When orthorhombic Ca₂CuNiIn₄ (Amm2, #38) is calculated with GGA-PBEsol, the unit cell volume (16 atoms) is 337.7 Å³.
When rhombohedral AuInO₂ (R3̄m, #166) is calculated with DFT-LDA, the unit cell volume (hexagonal axes) is 172.1 Å³ and the number of atoms in the cell is 12.